First-principles data

Q: What does MACE-MPA-0 (machine-learned potential) give for cubic Li₆HgCl₈ in Fm3̄m?
A: The volume of the conventional unit cell (Z = 4) is 1158 Å³.